Computed values

Zn₂Cd₃In₂S₈ (F222, no. 22) was studied in DFT (PBEsol), where its unit cell volume equals 1406 Å³, its number of atoms in the cell equals 60 and its volume per atom equals 23.43 Å³.

Within r2SCANh, KLiZnCl₄ (I-4, no. 82) is found to have a unit cell volume (14 atoms) of 369.3 Å³.

Within DFT-LDA, Ti₃ZnN (Pm-3m, no. 221) is found to have a unit cell volume of 65.10 Å³ and a number of formula units Z of 1.

MgGe₂ (R-3m, no. 166) was studied in MS-B86bl, where its unit cell volume (hexagonal axes, 9 atoms) equals 188.7 Å³.

Pd₅S₂ (C2/c, no. 15) was studied in r2SCAN meta-GGA, where its unit cell volume (28 atoms) equals 426.7 Å³.

ZrSe₂ (zirconium diselenide) (Pca2₁, no. 29) was studied in MACE-MPA-0 (machine-learned potential), where its unit cell volume equals 280.8 Å³ and its number of formula units Z equals 4.

Within DFT (PBE), Sc₂Ga₂SiO₈ (C2/m, no. 12) is found to have a unit cell volume of 310.0 Å³, a number of formula units Z of 2 and a volume per atom of 11.92 Å³.

Within r2SCAN+rVV10, NaBiGeTe₃ (P3m1, no. 156) is found to have a unit cell volume (Z = 1) of 182.6 Å³ and a volume per atom of 30.44 Å³.

Ca3V2O8 (P21/c) was studied in HSE06 hybrid DFT, where its unit cell volume (Z = 2) equals 456.0 Å³.

Within SevenNet-l3i5 (machine-learned potential), Au₃AsS₃ (R3c, no. 161) is found to have a unit cell volume (hexagonal axes) of 979.9 Å³ and a number of formula units Z of 6.

Within PET-OMat-S+D3(BJ) (machine-learned potential), K3TaNb2O9 (Cmmm) is found to have a unit cell volume (Z = 2) of 390.9 Å³.

Zr₂CuSb₃ (P-4m2, no. 115) was studied in optB88-vdW, where its unit cell volume (Z = 1) equals 134.8 Å³ and its volume per atom equals 22.47 Å³.

Within PET-OMat-S (machine-learned potential), SmPtSi₃ (I4mm, no. 107) is found to have a unit cell volume of 178.3 Å³ and a number of atoms in the cell of 10.

Within r2SCAN meta-GGA, Al₂In₂AsBi₃ (Pmm2, no. 25) is found to have a unit cell volume of 260.4 Å³ and a number of atoms in the cell of 8.

WMo₂S₂Se₄ (Cm, no. 8) was studied in GFN1-xTB (tight binding), where its unit cell volume equals 335.4 Å³, its number of formula units Z equals 2 and its volume per atom equals 18.63 Å³.

Within r2SCAN meta-GGA, LiVO₂F₂ (P2₁/c, no. 14) is found to have a unit cell volume (24 atoms) of 247.4 Å³.

Within PET-OMat-S (machine-learned potential), Zn₃S₄ (Fd-3m, no. 227) is found to have a unit cell volume of 1062 Å³ and a number of atoms in the cell of 56.

Within DFT (PBEsol), CuPb5 (P4/mmm) is found to have a unit cell volume (6 atoms) of 160.5 Å³.

Within HSE06 hybrid DFT, HfZrNb₂V₄Ge₄ (I4mm, no. 107) is found to have a unit cell volume (24 atoms) of 378.6 Å³.

Within r2SCAN meta-GGA, CuHf₂O₅ (Pc, no. 7) is found to have a unit cell volume of 956.8 Å³ and a number of formula units Z of 10.

Ba5SiSb2 (Pnma) was studied in r2SCAN+rVV10, where its unit cell volume (32 atoms) equals 1296 Å³ and its volume per atom equals 40.50 Å³.

rhombohedral Y2Fe17 (R-3m) was studied in r2SCAN meta-GGA, where its unit cell volume (hexagonal axes, 57 atoms) equals 783.8 Å³.

Within r2SCAN meta-GGA, Ni₃Cu₆Ag₂Au₂Al₆ (I4/mmm, no. 139) is found to have a unit cell volume of 502.0 Å³, a number of formula units Z of 2 and a volume per atom of 13.21 Å³.

ScPO₄ (scandium orthophosphate) (Cmcm, no. 63) was studied in DFT (PBEsol), where its unit cell volume (Z = 4) equals 282.6 Å³.